| formula | theory | site-resolved spin magnetic moment of U [μ_B] |
|---|---|---|
| L12 Al3U | r2SCAN+D4 | 2.29 |